compound	space group	functional	remark	result
YCrO3	Pnma	r²SCAN	-	conventional cell volume (20 atoms) 218.2 Å³
Zr4SiO10	R-3m	PBEsol	-	conventional cell volume (hexagonal axes) 461.7 Å³; number of formula units Z 3; volume per atom 10.26 Å³
PbLiF3	R3m	LDA	-	conventional cell volume (hexagonal axes, 15 atoms) 171.6 Å³; volume per atom 11.44 Å³
SiGe	Pmma	PBEsol	-	conventional cell volume 85.17 Å³; number of formula units Z 2; volume per atom 21.29 Å³
Cs2O8Cl2	Cmmm	r²SCAN	-	conventional cell volume (24 atoms) 609.1 Å³
Sr3Ga2O6	I4/mmm	PBE0	-	conventional cell volume (Z = 2) 298.5 Å³; volume per atom 13.57 Å³
Ag2CuSbTe4	I-42m	r²SCAN	-	conventional cell volume (Z = 2) 501.0 Å³
GeO2	Pbca	PBEsol	-	conventional cell volume (Z = 8) 235.1 Å³; volume per atom 9.797 Å³
Zr2Y2O7	C2/m	r²SCAN	-	conventional cell volume 359.5 Å³; number of atoms in the cell 22
TaW4Si10	I4/mmm	r²SCAN	-	conventional cell volume (30 atoms) 408.3 Å³; volume per atom 13.61 Å³
rock salt AmTe	-	r²SCAN+rVV10	-	conventional cell volume (8 atoms) 264.2 Å³; volume per atom 33.03 Å³
MoCr4V2Ta	Pmmm	N12	-	conventional cell volume (8 atoms) 103.3 Å³
Pd2GeSi	Pmm2	PET-OMat-S (machine-learned potential)	-	conventional cell volume 67.63 Å³; number of formula units Z 1
rock salt CaS	Fm-3m	AM05	-	conventional cell volume 181.2 Å³; number of formula units Z 4; volume per atom 22.65 Å³
Ca2GeSe4	Cmmm	PBEsol	-	conventional cell volume (14 atoms) 379.8 Å³
Ba2Mg4Cu2ZnCd	P4mm	PBEsol	-	conventional cell volume 495.2 Å³; number of atoms in the cell 20
Mn4Se3S	P-43m	SevenNet-0 (machine-learned potential)	not the ground state	conventional cell volume (8 atoms) 203.3 Å³
YNiAl	P-62m	r²SCAN	-	conventional cell volume (9 atoms) 162.5 Å³; volume per atom 18.05 Å³
RhCu3Al6	P3m1	HSEsol	-	conventional cell volume 146.4 Å³; number of atoms in the cell 10
ThI3F	C2/m	rev-vdW-DF2	-	conventional cell volume 649.2 Å³; number of atoms in the cell 20
ZrHfSi2O8	I-4	PBE	-	conventional cell volume 239.4 Å³; number of formula units Z 2
Cs2PbO2	P-1	r²SCAN+rVV10	-	conventional cell volume (Z = 4) 552.4 Å³; volume per atom 27.62 Å³
NiZnCu2O5	R-3m	r²SCAN+U	-	conventional cell volume (hexagonal axes, 216 atoms) 2115 Å³
YSr4CsAs4	P21/m	r²SCAN	-	conventional cell volume (Z = 2) 732.4 Å³
AlScNAs	R3m	HSE06	-	conventional cell volume (hexagonal axes) 429.9 Å³; number of formula units Z 6
Pd5La	F-43m	PBEsol	-	conventional cell volume 419.1 Å³; number of formula units Z 4; volume per atom 17.46 Å³
CoZr2N	Cmcm	r²SCAN	-	conventional cell volume (16 atoms) 231.7 Å³; volume per atom 14.48 Å³
AlGaNSb	P3m1	PBE	-	conventional cell volume (Z = 3) 221.3 Å³
Ga3AsSe3	Cm	r²SCAN+rVV10	-	conventional cell volume (Z = 2) 337.4 Å³
La3As2Te	P-3m1	r²SCAN	-	conventional cell volume 187.2 Å³; number of atoms in the cell 6; volume per atom 31.20 Å³
PbGe3	I-42d	HSE06	-	conventional cell volume (Z = 4) 430.9 Å³
Cd5Hg3S8	P3m1	r²SCAN	-	conventional cell volume 410.3 Å³; number of formula units Z 1